Computed values

| compound | symmetry | system | method | remark | result |
|---|---|---|---|---|---|
| AgInBi<sub>2</sub>O<sub>7</sub> (silver indium bismuth oxide) | I-4m2 | at 2.5 GPa | PBE | - | average DOS within approximately ±0.4 eV of the Fermi level 0.194 states/eV per atom |
| Ti | Fm-3m | - | PBEsol | - | average DOS within approximately ±0.4 eV of the Fermi level 1.616 states/eV per atom; Γ-point frequency of the computational cell's topmost phonon branch 236.3 1/cm |
| TiNbCo4 | F-43m | neutral Nb-on-Co antisite, 24-atom cell | PBE | - | average DOS within approximately ±0.4 eV of the Fermi level 1.419 states/eV per atom; maximum atom-resolved spin moment 0.001 Bohr magnetons |
| WMo3N4 | P-6m2 | S substituting for N (next to 3 Mo and 3 W), 6.25% S | PBE | - | average DOS within approximately ±0.4 eV of the Fermi level 0.429 states/eV per atom |
| ordered Hf<sub>0.75</sub>Ti<sub>0.25</sub> | Imm2 | - | PBE | - | average DOS within approximately ±0.4 eV of the Fermi level 1.064 states/eV per atom; ħω_p (directional average) 3.785 eV; orientation-averaged ρλ product 13.95 10⁻¹⁶ Ω m²; mixing energy relative to Hf and Ti in the P63/mmc structure 29.06 meV atom⁻¹ |
| ordered W<sub>0.5</sub>Mo<sub>0.5</sub>GeSi | Amm2 | - | PBE | - | average DOS within approximately ±0.4 eV of the Fermi level 0.198 states/eV per atom |
| WVCN | R3m | O-on-N substitution, O doping level: 25% | LDA | - | average DOS within approximately ±0.4 eV of the Fermi level 0.523 states/eV per atom |
| Al | Fmmm | - | SCAN | - | average DOS within approximately ±0.4 eV of the Fermi level 0.370 states/eV per atom |
| La3GaBr3 | Pm-3m | - | PBE | - | average DOS within approximately ±0.4 eV of the Fermi level 0.288 states/eV per atom |
| YBCO (YBa2Cu3O7) | - | Cl substituting for O (site 3 of 4), 14.3% Cl | PBEsol | doubtful | average DOS within approximately ±0.4 eV of the Fermi level 0.406 states/eV per atom |
| NiSi (nickel silicide) | Pmmn | - | PBEsol | - | average DOS within approximately ±0.4 eV of the Fermi level 0.283 states/eV per atom |
| Rh | - | - | BLYP | - | average DOS within approximately ±0.4 eV of the Fermi level 1.637 states/eV per atom |